Na2CoMn2S6 [C2/m] was studied in r2SCAN, where its resistivity–mean free path product along the worst axis equals 142 ×10⁻¹⁶ Ω m² and its transport spin polarization equals 100 %.
Within r2SCAN, the La-Mg-Ga compound LaMgGa [Pnma, no. 62] is found to have a resistivity–mean free path product along the worst axis of 47.0 ×10⁻¹⁶ Ω m².
the thallium chromium sulfide Tl2Cr3S6 [C2/m, no. 12] was studied in r2SCAN, where its resistivity–mean free path product along the worst axis equals 99.3 ×10⁻¹⁶ Ω m² and its transport spin polarization equals 6 %.
Within r2SCAN, Mn5Ru [C2/m] is found to have a resistivity–mean free path product along the worst axis of 19.1 ×10⁻¹⁶ Ω m².
the Y-Ir compound Y3Ir2 [R-3c, no. 167] was studied in r2SCAN, where its resistivity–mean free path product along the worst axis equals 26.2 ×10⁻¹⁶ Ω m².
Within r2SCAN, the barium palladium germanide Ba3Pd2Ge4 [C2/m, no. 12] is found to have a resistivity–mean free path product along the worst axis of 215 ×10⁻¹⁶ Ω m².
Fe3Ni3Al2 [Pmmm] was studied in r2SCAN, where its resistivity–mean free path product along the worst axis equals 11.4 ×10⁻¹⁶ Ω m² and its transport spin polarization equals 72 %.
Within r2SCAN, Ti2CoNiPt2Al2 [P-4m2, no. 115] is found to have a resistivity–mean free path product along the worst axis of 21.3 ×10⁻¹⁶ Ω m².
Ni3PtAl4 [R3] was studied in r2SCAN, where its resistivity–mean free path product along the worst axis equals 29.7 ×10⁻¹⁶ Ω m².
Ba2Pd4Ge3Sb [P-4m2, no. 115] was studied in r2SCAN, where its resistivity–mean free path product along the worst axis equals 53.9 ×10⁻¹⁶ Ω m².
the Ti-Rh-Ga compound Ti3Rh4Ga [Pmma, no. 51] was studied in r2SCAN, where its resistivity–mean free path product along the worst axis equals 29.6 ×10⁻¹⁶ Ω m².
Within r2SCAN, Pt2CuB2 [I4/mmm] is found to have a resistivity–mean free path product along the worst axis of 38.5 ×10⁻¹⁶ Ω m².
Within r2SCAN, the barium palladium phosphide Ba3Pd4P4 [C2/m, no. 12] is found to have a resistivity–mean free path product along the worst axis of 32.2 ×10⁻¹⁶ Ω m².
TiNb5Ru10B4 [P4/m] was studied in r2SCAN, where its resistivity–mean free path product along the worst axis equals 74.0 ×10⁻¹⁶ Ω m².
the calcium palladium germanide Ca2PdGe2 [C2/m, no. 12] was studied in r2SCAN, where its resistivity–mean free path product along the worst axis equals 61.0 ×10⁻¹⁶ Ω m².
Ca2CuGa7 [P-4m2] was studied in r2SCAN, where its resistivity–mean free path product along the worst axis equals 71.1 ×10⁻¹⁶ Ω m².
the Y-Sn compound YSn [Cmcm, no. 63] was studied in r2SCAN, where its resistivity–mean free path product along the worst axis equals 36.1 ×10⁻¹⁶ Ω m² and its transport spin polarization equals -1 %.
the La-Y-Pd-Ga compound LaYPdGa [Amm2, no. 38] was studied in r2SCAN, where its resistivity–mean free path product along the worst axis equals 32.6 ×10⁻¹⁶ Ω m².
the calcium platinum phosphide Ca3Pt2P4 [C2/m, no. 12] was studied in r2SCAN, where its resistivity–mean free path product along the worst axis equals 68.4 ×10⁻¹⁶ Ω m².
the calcium gallium antimonide Ca6Ga2Sb [Immm, no. 71] was studied in r2SCAN, where its resistivity–mean free path product along the worst axis equals 81.5 ×10⁻¹⁶ Ω m² and its transport spin polarization equals 18 %.
the Sr-Mg-Al compound Sr2MgAl3 [R-3m, no. 166] was studied in r2SCAN, where its resistivity–mean free path product along the worst axis equals 17.1 ×10⁻¹⁶ Ω m².
the Y-Mg-Ag compound YMg11Ag [C2/m, no. 12] was studied in r2SCAN, where its resistivity–mean free path product along the worst axis equals 21.6 ×10⁻¹⁶ Ω m².
Within r2SCAN, the Ba-Rh-Sn compound Ba4RhSn [C2/c, no. 15] is found to have a resistivity–mean free path product along the worst axis of 105 ×10⁻¹⁶ Ω m² and a transport spin polarization of 24 %.
the palladium tin silicide Pd5SnSi [P4/mmm, no. 123] was studied in r2SCAN, where its resistivity–mean free path product along the worst axis equals 32.3 ×10⁻¹⁶ Ω m².
the Zr-Ti-Rh-In compound ZrTi2Rh2In3 [Amm2, no. 38] was studied in r2SCAN, where its resistivity–mean free path product along the worst axis equals 50.6 ×10⁻¹⁶ Ω m².
HoAl3 [R-3m] was studied in r2SCAN, where its resistivity–mean free path product along the worst axis equals 19.5 ×10⁻¹⁶ Ω m².
the Zr-Nb-In compound ZrNbIn2 [P4/mmm, no. 123] was studied in r2SCAN, where its resistivity–mean free path product along the worst axis equals 16.0 ×10⁻¹⁶ Ω m².
Within r2SCAN, the Pu-Pd-In compound PuPdIn [P63/mmc, no. 194] is found to have a resistivity–mean free path product along the worst axis of 20.9 ×10⁻¹⁶ Ω m².
Within r2SCAN, SrPd2SiAs [I4mm, no. 107] is found to have a resistivity–mean free path product along the worst axis of 18.0 ×10⁻¹⁶ Ω m².
the Ni-Rh-Ir compound Ni3RhIr [P-1, no. 2] was studied in r2SCAN, where its resistivity–mean free path product along the worst axis equals 9.88 ×10⁻¹⁶ Ω m² and its transport spin polarization equals 0.0 %.
the calcium antimonide Ca5Sb3 [P63/mcm, no. 193] was studied in r2SCAN+rVV10, where its resistivity–mean free path product along the worst axis equals 598 ×10⁻¹⁶ Ω m² and its transport spin polarization equals 17 %.
Within r2SCAN, Mn2Ni3As [R-3m] is found to have a resistivity–mean free path product along the worst axis of 22.3 ×10⁻¹⁶ Ω m² and a transport spin polarization of -3 %.